DFT results

VSe2 (C2/m, #12)
functional: r2SCAN+rVV10
calculated energy band gap of an isolated layer: 0.00 eV

AgRe2O8 (P-1, #2)
functional: hybrid DFT (HSE06)
calculated energy band gap of an isolated layer: 2.17 eV

Ba3CuAu (C2/m, #12)
functional: r2SCAN+rVV10
calculated energy band gap of an isolated layer: 0.00 eV

AgVP2Se6 (P1, #1)
functional: hybrid DFT (HSE06)
calculated energy band gap of an isolated layer: 1.63 eV

LuSBr (Pmmn)
functional: hybrid DFT (HSE06)
calculated energy band gap of an isolated layer: 3.98 eV

ordered Hf0.5Ti0.5Se2 (C2/m, #12)
functional: hybrid DFT (HSE06)
calculated energy band gap of an isolated layer: 0.60 eV

CuI (P-3m1, #164)
functional: r2SCAN+rVV10
calculated energy band gap of an isolated layer: 2.58 eV
calculated E_g (monolayer, with SOC): 2.35 eV

Cd(NH2)I (Pmma, #51)
functional: hybrid DFT (HSE06)
calculated energy band gap of an isolated layer: 3.75 eV

CaGeBr4 (C2, #5)
functional: hybrid DFT (HSE06)
calculated energy band gap of an isolated layer: 3.84 eV

Co(AsF6)2 (P-1)
functional: hybrid DFT (HSE06)
calculated energy band gap of an isolated layer: 5.28 eV

Y4C2Se (R-3m, #166)
functional: r2SCAN+rVV10
calculated energy band gap of an isolated layer: 0.00 eV

Yb(OH)2Cl (Pnma, #62)
functional: hybrid DFT (HSE06)
calculated energy band gap of an isolated layer: 4.04 eV